Calculated properties

Q: What does r2SCAN meta-GGA give for trigonal LiMg2MnH6 (lithium magnesium manganese hydride) (space group P-3m1, trigonal)?
A: The unit-cell volume (Z = 1) is 90.70 Å³ and the volume per atom is 9.070 Å³.

Q: What does r2SCAN meta-GGA give for orthorhombic CaGe (calcium germanide) (space group Cmcm, orthorhombic)?
A: The unit-cell volume (8 atoms) is 197.0 Å³ and the volume per atom is 24.62 Å³.